Calculated properties

Within DFT-r2SCAN, Y6Sb5Se (space group C2/m, #12) is found to have a volume of the conventional unit cell (24 atoms) of 694.6 Å³ and a volume per atom of 28.94 Å³.

NaLi2PS4 (space group I-42m) was studied in DFT-r2SCAN, where its volume of the conventional unit cell equals 319.7 Å³, its number of atoms in the cell equals 16 and its volume per atom equals 19.98 Å³.

La2TiFeO6 (space group P4/mmm, #123) was studied in DFT (LDA), where its volume of the conventional unit cell equals 110.8 Å³, its number of formula units Z equals 1 and its volume per atom equals 11.08 Å³.

Within DFT-r2SCAN, VRuIr6 (space group Fm-3m, #225) is found to have a volume of the conventional unit cell (Z = 4) of 446.1 Å³ and a volume per atom of 13.94 Å³.